DFT results

In₄Ag₈Sr in I4/mmm was studied in r²SCAN, where its unscreened intraband plasma energy equals 5.49 eV, its minimum unscreened plasma energy over polarizations equals 4.96 eV, its energy of the lowest plasmon mode equals 8.00 eV, its −ε′/ε″ (633 nm) equals 1.4, its solar absorptance at zero transmittance equals 25 % and its visible light transmittance of a 10 nm film equals 30 %.

MoNb₃Ta₄ in P4/mmm was studied in r²SCAN, where its unscreened intraband plasma energy equals 7.67 eV, its minimum unscreened plasma energy over polarizations equals 6.68 eV, its energy of the lowest plasmon mode equals 14.09 eV, its −ε′/ε″ (633 nm) equals 0.21, its solar absorptance at zero transmittance equals 33 % and its visible light transmittance of a 10 nm film equals 28 %.

FeY in P6₃/mmc was studied in r²SCAN+rVV10, where its unscreened intraband plasma energy equals 2.06 eV, its minimum unscreened plasma energy over polarizations equals 1.12 eV, its energy of the lowest plasmon mode equals 12.42 eV, its solar absorptance at zero transmittance equals 47 %, its visible light transmittance of a 10 nm film equals 26 % and its hyperbolic bandwidth equals 0.00 eV.

Within r²SCAN, Au₃La₃Si₂ in Cmcm is found to have an unscreened intraband plasma energy of 2.16 eV, a minimum unscreened plasma energy over polarizations of 1.65 eV, an energy of the lowest plasmon mode of 12.71 eV, a solar absorptance at zero transmittance of 48 %, a visible light transmittance of a 10 nm film of 28 % and a hyperbolic bandwidth of 0.00 eV.

Sc5HfAs6 in C2/m was studied in r²SCAN, where its unscreened intraband plasma energy equals 3.57 eV, its minimum unscreened plasma energy over polarizations equals 3.51 eV, its energy of the lowest plasmon mode equals 17.66 eV, its solar absorptance at zero transmittance equals 59 %, its visible light transmittance of a 10 nm film equals 31 % and its hyperbolic bandwidth equals 0.00 eV.

Within r²SCAN, Sn₄Rh₅Ca₂ in Fmmm is found to have an unscreened intraband plasma energy of 3.46 eV, a minimum unscreened plasma energy over polarizations of 1.74 eV, an energy of the lowest plasmon mode of 14.15 eV, a −ε′/ε″ (633 nm) of 0.23, a solar absorptance at zero transmittance of 44 % and a visible light transmittance of a 10 nm film of 36 %.

Within r²SCAN, Au₄Cu₂Y in I4/mmm is found to have an unscreened intraband plasma energy of 4.97 eV, a minimum unscreened plasma energy over polarizations of 4.79 eV, a −ε′/ε″ (633 nm) of 0.68, a solar absorptance at zero transmittance of 32 %, a visible light transmittance of a 10 nm film of 30 % and a hyperbolic bandwidth of 0.00 eV.

Ni₉Ti₂Ge in P4/mmm was studied in r²SCAN, where its unscreened intraband plasma energy equals 1.85 eV, its minimum unscreened plasma energy over polarizations equals 1.31 eV, its energy of the lowest plasmon mode equals 15.54 eV, its −ε′/ε″ (633 nm) equals 0.25, its solar absorptance at zero transmittance equals 36 % and its visible light transmittance of a 10 nm film equals 13 %.

AgAu₂Ge in P4/mmm was studied in r²SCAN, where its unscreened intraband plasma energy equals 6.71 eV, its minimum unscreened plasma energy over polarizations equals 6.59 eV, its −ε′/ε″ (633 nm) equals 0.42, its solar absorptance at zero transmittance equals 31 %, its visible light transmittance of a 10 nm film equals 20 % and its hyperbolic bandwidth equals 0.00 eV.

Within r²SCAN, Y3NiSn5 in P-62m is found to have an unscreened intraband plasma energy of 3.90 eV, a minimum unscreened plasma energy over polarizations of 3.14 eV, an energy of the lowest plasmon mode of 13.69 eV, a −ε′/ε″ (633 nm) of 0.13, a solar absorptance at zero transmittance of 40 % and a visible light transmittance of a 10 nm film of 22 %.

Sn₂GaCa in P4/mmm was studied in r²SCAN, where its unscreened intraband plasma energy equals 6.80 eV, its minimum unscreened plasma energy over polarizations equals 6.17 eV, its energy of the lowest plasmon mode equals 13.16 eV, its −ε′/ε″ (633 nm) equals 1.0, its solar absorptance at zero transmittance equals 21 % and its visible light transmittance of a 10 nm film equals 15 %.

Within r²SCAN, Cu₃Ir₂Hf₄ in P3̄m1 is found to have an unscreened intraband plasma energy of 3.62 eV, a minimum unscreened plasma energy over polarizations of 2.76 eV, an energy of the lowest plasmon mode of 14.20 eV, a −ε′/ε″ (633 nm) of 0.22, a solar absorptance at zero transmittance of 41 % and a visible light transmittance of a 10 nm film of 28 %.

In₅Pd₄Sr₂ in Fmmm was studied in r²SCAN, where its unscreened intraband plasma energy equals 4.48 eV, its minimum unscreened plasma energy over polarizations equals 3.92 eV, its energy of the lowest plasmon mode equals 10.89 eV, its −ε′/ε″ (633 nm) equals 0.67, its solar absorptance at zero transmittance equals 35 % and its visible light transmittance of a 10 nm film equals 41 %.

Within r²SCAN, PtRh₂Sb in P4/mmm is found to have an unscreened intraband plasma energy of 3.35 eV, a minimum unscreened plasma energy over polarizations of 3.22 eV, an energy of the lowest plasmon mode of 19.48 eV, a solar absorptance at zero transmittance of 39 %, a visible light transmittance of a 10 nm film of 9 % and a hyperbolic bandwidth of 0.00 eV.

Al₄RhRu₃ in I4/mmm was studied in r²SCAN, where its unscreened intraband plasma energy equals 6.51 eV, its minimum unscreened plasma energy over polarizations equals 6.23 eV, its energy of the lowest plasmon mode equals 23.24 eV, its −ε′/ε″ (633 nm) equals 0.05, its solar absorptance at zero transmittance equals 37 % and its visible light transmittance of a 10 nm film equals 50 %.

Within r²SCAN+rVV10, AgK₃Se₄ in Immm is found to have an unscreened intraband plasma energy of 2.48 eV, a minimum unscreened plasma energy over polarizations of 0.49 eV, an energy of the lowest plasmon mode of 1.85 eV, an onset of interband transitions of 1.05 eV, a width of the transparent region above the plasmon frequency of 0.81 eV and a solar absorptance at zero transmittance of 77 %.